DFT results

Rb₆GeF₁₂ (R3̄) by r2SCAN → total magnetic moment per formula unit 2.00 μB
Na₂FeVF₇ (Ima2) by PBE+U (remark: another spin order may be lower) → total magnetic moment per formula unit 2.00 μB
K₄AgCl₆ (P4/mnc) by r²SCAN+rVV10 → total magnetic moment per formula unit 0.00 μB
MoGeSi (P4/nmm) by r2SCAN → total magnetic moment per formula unit 0.00 μB